Calculations on O vacancy in Cd3O2S in Cc (site 4a at 0.41 0.26 0.64) with r2SCAN with HSE06 band edges (remark: further charges may be stable) yield a transition level ε(2+/0) measured from the VBM of 1.08 eV and a transition level ε(2+/0) measured down from the CBM of 0.06 eV.

With r2SCAN, we obtain for the Ti_Al–C_N pair in wurtzite aluminum nitride (remark: at or just beyond a band edge in HSE06) a transition level ε(1-/2-) measured from the VBM of 5.28 eV.

Calculations on the point defect N_O in MgCdO₂ in R3m, #160 (3a site at (0, 0, 0.89)) with r2SCAN with HSE06 band edges yield a transition level ε(1+/0) measured from the VBM of 0.90 eV, a transition level ε(1+/0) measured down from the CBM of 1.27 eV, a transition level ε(0/1-) measured from the VBM of 1.98 eV and a transition level ε(0/1-) measured down from the CBM of 0.19 eV.

With r2SCAN with HSE06 band edges, we obtain for the point defect Si_Al in cuprous aluminum tetrachloride in P4̄2c, #112 a transition level ε(1+/1-) measured from the VBM of 2.15 eV and a transition level ε(1+/1-) measured down from the CBM of 2.34 eV.

With r2SCAN+rVV10 with HSE06 band edges, we obtain for the point defect V_Sb in AgIn₂SbTe₂ in Cmc2₁, #36 a transition level ε(0/1-) measured from the VBM of 0.07 eV and a transition level ε(0/1-) measured down from the CBM of 0.40 eV.

With HSE06, we obtain for the point defect Tiᵢ in indium titanate in Pnma, #62 (remark: further charges may be stable) a transition level ε(4+/3+) measured from the VBM of 3.17 eV, a transition level ε(4+/3+) measured down from the CBM of 0.52 eV, a transition level ε(1+/0) measured from the VBM of 3.69 eV and a transition level ε(1+/0) measured down from the CBM of 0.00 eV.

With HSE06, we obtain for the point defect V_Mg in MgCd₃S₄ in P4̄3m, #215 (remark: further charges may be stable) a transition level ε(4+/2+) measured from the VBM of 0.23 eV, a transition level ε(4+/2+) measured down from the CBM of 2.47 eV, a transition level ε(2+/0) measured from the VBM of 1.01 eV, a transition level ε(2+/0) measured down from the CBM of 1.69 eV, a transition level ε(0/2-) measured from the VBM of 1.31 eV and a transition level ε(0/2-) measured down from the CBM of 1.39 eV.

Calculations on the point defect Br_Se in RhPSe in P2₁3, #198 with HSE06 (remark: further charges may be stable) yield a transition level ε(1+/0) measured from the VBM of 1.83 eV and a transition level ε(1+/0) measured down from the CBM of 0.02 eV.

Calculations on the point defect Sb_Te in NaCl-type barium telluride with r2SCAN+rVV10 with HSE06 band edges yield a transition level ε(1+/0) measured from the VBM of 0.37 eV, a transition level ε(1+/0) measured down from the CBM of 1.93 eV, a transition level ε(0/1-) measured from the VBM of 1.02 eV and a transition level ε(0/1-) measured down from the CBM of 1.28 eV.

Calculations on F on O's site in In7GeIrO8 in F-43m (site 16e at 0.6 0.6 0.6) with HSE06 yield a transition level ε(1+/0) measured from the VBM of 1.38 eV and a transition level ε(1+/0) measured down from the CBM of 0.00 eV.

Calculations on the point defect V_Cs in CsMgH₃ in R3̄m, #166 (3a site at (0, 0, 0)) with HSE06 (remark: further charges may be stable) yield a transition level ε(0/1-) measured from the VBM of 1.03 eV and a transition level ε(0/1-) measured down from the CBM of 2.65 eV.

Calculations on Ba on Hf's site next to W on Hf's site in monoclinic HfO2 in P21/c with PBE0 yield a transition level ε(1+/0) measured from the VBM of 1.41 eV, a transition level ε(0/1-) measured from the VBM of 3.79 eV and a transition level ε(1-/2-) measured from the VBM of 4.43 eV.

Calculations on V on In's site in In2MoO6 in P42/mnm with DD-RSH-CAM (remark: further charges may be stable) yield a transition level ε(2+/1+) measured from the VBM of 2.65 eV.

With r2SCAN with HSE06 band edges, we obtain for the point defect F_Se in wurtzite-stannite Cu₂HgSiSe₄ (crystallographic site 4b, atomic coordinates (0.23, 0.16, 0.36)) a transition level ε(1+/0) measured from the VBM of 1.04 eV and a transition level ε(1+/0) measured down from the CBM of 0.01 eV.

With HSE06, we obtain for the point defect Sb_O in anti-Ruddlesden-Popper Ca₄Sb₂O in I4/mmm, #139 a transition level ε(3+/2+) measured from the VBM of 0.74 eV, a transition level ε(3+/2+) measured down from the CBM of 0.80 eV, a transition level ε(2+/1+) measured from the VBM of 0.76 eV, a transition level ε(2+/1+) measured down from the CBM of 0.78 eV, a transition level ε(1+/1-) measured from the VBM of 0.78 eV and a transition level ε(1+/1-) measured down from the CBM of 0.76 eV.

Calculations on the point defect V_Se in silicon diselenide in I4/mcm, #140 with HSE06 yield a transition level ε(0/1-) measured from the VBM of 2.50 eV and a transition level ε(0/1-) measured down from the CBM of 0.00 eV.

Calculations on vanadium replacing Ti in Ca₂TiO₄ in Pnma, #62 with r2SCAN with HSE06 band edges yield a transition level ε(1+/0) measured from the VBM of 3.75 eV, a transition level ε(1+/0) measured down from the CBM of 2.08 eV, a transition level ε(0/1-) measured from the VBM of 4.83 eV and a transition level ε(0/1-) measured down from the CBM of 1.00 eV.

Calculations on the point defect S_O in B-tantalum pentoxide (8f site at (0.11, 0.45, 0.97)) with HSE06 (remark: further charges may be stable) yield a transition level ε(4+/0) measured from the VBM of 2.60 eV and a transition level ε(4+/0) measured down from the CBM of 2.11 eV.

Calculations on the point defect Br_Se in wurtzite cadmium selenide in P6₃mc, #186 with HSE06 (remark: further charges may be stable) yield a transition level ε(1+/0) measured from the VBM of 1.57 eV and a transition level ε(1+/0) measured down from the CBM of 0.02 eV.

With DD-RSH-CAM, we obtain for the point defect Snᵢ in tetragonal perovskite strontium stannate (remark: further charges may be stable) a transition level ε(4+/2+) measured from the VBM of 3.13 eV, a transition level ε(4+/2+) measured down from the CBM of 1.68 eV, a transition level ε(2+/1+) measured from the VBM of 4.76 eV, a transition level ε(2+/1+) measured down from the CBM of 0.05 eV, a transition level ε(1+/0) measured from the VBM of 4.80 eV and a transition level ε(1+/0) measured down from the CBM of 0.01 eV.

With r2SCAN with HSE06 band edges, we obtain for the point defect V_Si in Zn₂Si₂As₃P in C2, #5 a transition level ε(2+/1+) measured from the VBM of 0.24 eV, a transition level ε(2+/1+) measured down from the CBM of 1.55 eV, a transition level ε(1+/0) measured from the VBM of 0.48 eV, a transition level ε(1+/0) measured down from the CBM of 1.31 eV, a transition level ε(0/2-) measured from the VBM of 1.25 eV and a transition level ε(0/2-) measured down from the CBM of 0.54 eV.

Calculations on the point defect Hᵢ in BiInS₃ in P2₁/m, #11 with HSE06 yield a transition level ε(1+/1-) measured from the VBM of 1.73 eV and a transition level ε(1+/1-) measured down from the CBM of 0.24 eV.

With HSE06, we obtain for the point defect Mo_Ti in PZT 50/50 in R3m, #160 a transition level ε(2+/1+) measured from the VBM of 2.16 eV, a transition level ε(2+/1+) measured down from the CBM of 1.75 eV, a transition level ε(1+/0) measured from the VBM of 2.53 eV, a transition level ε(1+/0) measured down from the CBM of 1.37 eV, a transition level ε(0/1-) measured from the VBM of 2.70 eV and a transition level ε(0/1-) measured down from the CBM of 1.20 eV.

With r2SCAN with HSE06 band edges, we obtain for the point defect V_Zr in CaY₂ZrO₆ in R3, #146 a transition level ε(1-/2-) measured from the VBM of 1.80 eV, a transition level ε(1-/2-) measured down from the CBM of 4.43 eV, a transition level ε(3-/4-) measured from the VBM of 2.50 eV and a transition level ε(3-/4-) measured down from the CBM of 3.73 eV.